{"compound": "CaYGa3O7", "space_group": "Cmm2", "method": "r2SCAN", "m_e* along a [m_0]": 0.41, "electron effective mass along the b axis [m_0]": 0.41, "effective mass of electrons along the crystallographic c axis [m_0]": 0.43}